First-principles data

crystal	space group	functional	density [g/cm³]	energy above competing phases [meV/atom]	cohesive energy [eV/atom]	states at Fermi level [per eV per atom]
Cu$_{3}$RhYb$_{2}$	R$\bar{3}$m, #166	DFT (r2SCAN)	10.84	-42	3.93	0.53